DFT results

r2SCAN meta-GGA gives ScPdGa in Pnma a square root of the a-axis mean-square displacement of Ga at 298 K of 0.145 angstrom, an rms displacement of Ga along the b axis at 298 K of 0.082 angstrom and a Ga c-axis RMS displacement at 298 K of 0.082 angstrom. r²SCAN+rVV10 shifted to the HSE06 gap gives RbTlS in P3m1 a n(0) of 2.33, an electronic contribution to the dielectric constant of 5.44, a real refractive index (589 nm) of 2.58, a long-wavelength Δn of 0.063, a double refraction for 589 nm light of 0.003 and a threshold energy for direct absorption of 1 per micrometer of 2.28 eV. r2SCAN meta-GGA predicts that the Re–InGaAs2 (110) interface has an interfacial energy of 1.30 J/m^2. GFN1-xTB (tight binding) gives In2GaN3 in P-3m1 (uniaxially strained by +1.5% along [0001], zero transverse strain) a strain energy Es of 1.581 meV atom⁻¹ and a uniaxial stress σ (positive in tension) of 2.414 GPa.